Simulation summary

- CuCrP2S6 in P21/c: r²SCAN+rVV10 highest phonon frequency 619 cm-1, highest longitudinal phonon frequency at gamma 614 cm-1, mean phonon frequency 275 cm-1, Debye temperature of the mean phonon frequency 528 K, widest phonon gap 73 cm-1, zero point energy 51.2 meV/atom
- YAg₆F₁₂ in R-3, rhombohedral: DFT-r2SCAN (remark: has imaginary modes; may be too low, without LO-TO splitting) highest phonon frequency 492 cm-1
- CeScSi-type GdTiGe: DFT-r2SCAN highest phonon frequency 263 cm-1, mean phonon frequency 153 cm-1, Debye temperature of the mean phonon frequency 294 K, widest phonon gap 0 cm-1, zero point energy 28.5 meV/atom, isochoric specific heat at 298 K 0.256 J/(g K)
- cubic ZrOS: DFT-r2SCAN highest phonon frequency 626 cm-1, highest longitudinal phonon frequency at gamma 626 cm-1, mean phonon frequency 302 cm-1, Debye temperature of the mean phonon frequency 580 K, widest phonon gap 125 cm-1, zero point energy 56.2 meV/atom